Calculated properties

* trigonal CaTiTeO6 (space group P-31c, No. 163): r2SCAN meta-GGA EFG Vzz (Ca) -0.71 ×10²¹ V/m², asymmetry parameter η of the Ca EFG tensor 0.00, absolute value of the nuclear quadrupole coupling constant of calcium 0.701 MHz, highest pure quadrupole resonance frequency of calcium 0.150 MHz, EFG Vzz (Ti) 2.17 ×10²¹ V/m², asymmetry parameter η of the Ti EFG tensor 0.00